Calculations on orthorhombic FeNi<sub>6</sub>Zn<sub>5</sub> (Cmmm) with r²SCAN yield a n(Fe 3d) per atom summed over filled states of 6.6, an iron 3d band centre (filled states only, Fermi level at zero) of -3.56 eV, a n(Ni 3d) per atom summed over filled states of 9.0, a nickel 3d band centre (filled states only, Fermi level at zero) of -1.90 eV, a n(Zn 3d) per atom summed over filled states of 10 and a zinc 3d band centre (filled states only, Fermi level at zero) of -7.46 eV.
With r²SCAN, we obtain for hexagonal Mn<sub>3</sub>Ru<sub>3</sub>Sn<sub>2</sub>Ge (P-62m) an enthalpy of formation of -0.17 eV/atom.
Calculations on monoclinic Rb<sub>2</sub>SnHg<sub>2</sub>Te<sub>4</sub> (C2/m) with PBEsol yield a lowest zone-center optical phonon frequency (negative if imaginary) of 27.52 cm^-1.
With PBEsol, we obtain for orthorhombic Ba<sub>2</sub>CaF<sub>6</sub> (Immm) an enthalpy of formation of -3.89 eV/atom.
With r²SCAN, we obtain for orthorhombic HfAuZn<sub>2</sub> (Cmcm) a worst-axis ρ<sub>0λ</sub> of 25.4 ×10⁻¹⁶ Ω m².
Calculations on orthorhombic ThRh<sub>2</sub>In<sub>2</sub> (Cmc2<sub>1</sub>) with Eliashberg theory (on r²SCAN's linear response, with PBEsol's spin-orbit correction) yield an electronic heat capacity coefficient calculated with r2SCAN, after any correction for spin-orbit interaction of 6.86 mJ/(mol K²), a superconducting transition temperature from anisotropic Eliashberg theory in r2SCAN, including any correction for spin-orbit coupling of 0.0 K, a r2SCAN electron-phonon coupling constant λ including any spin-orbit correction of 0.39, an isotropic Eliashberg T<sub>c</sub> (r2SCAN, SOC-corrected where applicable) of 0.0 K, an electron–phonon coupling constant times mean square phonon energy of 53.1 meV² and a logarithmic moment ω<sub>log</sub> of the Eliashberg spectral function at the r2SCAN level, after any spin-orbit correction of 9.2 meV.
With r²SCAN+U, we obtain for tetragonal SrMoO<sub>2</sub> (P4/mmm) a shear modulus of elasticity of 74 GPa and an E of 181 GPa.
Calculations on orthorhombic BaNiC<sub>2</sub> (Amm2) (at 600 K) with r²SCAN yield a phonon frequency below which 50% of the heat is carried of 72 cm^-1 and a phonon frequency below which 90% of the heat is carried of 184 cm^-1.
Calculations on Tm replacing Zn (Tm<sub>Zn</sub>) in monoclinic MgZn<sub>2</sub>Te<sub>3</sub> (Cc) (site 4a at 0.0 0.25 0.5) with r²SCAN+rVV10 with HSE06 band edges yield an E<sub>ZPL</sub> (hole capture, initial charge -1) of 1.63 eV, a Franck–Condon relaxation energy on hole trapping by the -1 charge state of 0.56 eV, a mean phonon energy ħω for hole capture at q = -1 of 18 meV, a lower bound on the Huang–Rhys factor S for hole capture in charge state -1 of 30.6, a classical hole capture barrier from the configuration coordinate diagram (initial charge -1) of 0.51 eV and a luminescence band maximum for radiative capture of a hole by the defect with charge -1 of 1.07 eV.
With r²SCAN+U shifted to the HSE06 gap, we obtain for Fe-langasite Sr<sub>3</sub>Fe<sub>3</sub>NbSi<sub>2</sub>O<sub>14</sub> a n(0) of 1.88, an ion-clamped dielectric constant of 3.52, a refractive index at a wavelength of 589 nm of 1.92, a birefringence Δn at long wavelengths of 0.063, a birefringence (λ = 589 nm) of 0.072 and a V<sub>d</sub> of 27.
Calculations on Ba2Ca2P2O (I4/mmm) with r²SCAN+rVV10 yield a principal component of the electric field gradient at the barium site of -1.71 ×10²¹ V/m², an EFG asymmetry parameter η at the Ba site of 0.00, a Ba quadrupolar coupling magnitude of 9.78 MHz, a highest zero-field quadrupole resonance frequency of the Ba nuclei of 4.89 MHz, a principal component of the electric field gradient at the calcium site of -5.36 ×10²¹ V/m² and an EFG asymmetry parameter η at the Ca site of 0.08.
With r²SCAN with HSE06's shift, we obtain for amorphous 22.7Al<sub>2</sub>O<sub>3</sub>-44.2SnO<sub>2</sub>-33.1ZnO (mol%) (remark: a learned potential made the glass) a refractive index (633 nm) of 1.893.